r2SCAN+U run on CaLaMgWO6 (Pc, #7) finished: conventional cell volume = 243.6 Å³, number of formula units Z = 2
r2SCAN+rVV10 run on Ta3Au7Cd6 (P4/mmm) finished: conventional cell volume (16 atoms) = 292.3 Å³, volume per atom = 18.27 Å³
r2SCAN+rVV10 run on K2HBr5 (P2/m, #10) finished: conventional cell volume (8 atoms) = 266.2 Å³
rev-vdW-DF2 run on Pb5CdS4Se2 (Amm2, #38) finished: conventional cell volume (24 atoms) = 628.4 Å³, volume per atom = 26.18 Å³
r²SCAN run on Ge2Si3 (R3m, #160) finished: conventional cell volume (hexagonal axes) = 632.2 Å³, number of formula units Z = 6
GGA-PBEsol run on NH4At (P-43m, #215) finished: conventional cell volume = 82.44 Å³, number of formula units Z = 1, volume per atom = 13.74 Å³
r²SCAN run on Ge5Si (P3m1, #156) finished: conventional cell volume (6 atoms) = 133.9 Å³
GGA-PBEsol run on MoCoNi2 (I4/mmm, #139) finished: conventional cell volume = 90.64 Å³, number of atoms in the cell = 8
AM05 run on bcc W finished: conventional cell volume (2 atoms) = 30.84 Å³
r²SCAN run on Y4Co3Al16 (P4/mmm, #123) finished: conventional cell volume (Z = 1) = 399.5 Å³
GGA-PBEsol run on Hf2TiRh3Ni2B (Amm2, #38) finished: conventional cell volume (18 atoms) = 242.0 Å³
r2SCAN+rVV10 run on BiThI7 (C2/m, #12) finished: conventional cell volume (36 atoms) = 1602 Å³, volume per atom = 44.51 Å³